Simulation summary

r2SCAN meta-GGA run on MgCu2Zn10 (space group Fmmm) finished: energy above the convex hull = 38 meV per atom, cohesion energy = 1.92 eV per atom, electronic DOS g(E_F) = 0.30 per eV per atom, γ_band = 9.1 mJ/(mol K²), ρ = 7.14 g/cc
r2SCAN meta-GGA run on Y3SeO7 (space group C2221) finished: energy above the convex hull = 118 meV per atom, cohesion energy = 5.99 eV per atom, electronic DOS g(E_F) = 0.15 per eV per atom, γ_band = 4.0 mJ/(mol K²), ρ = 5.33 g/cc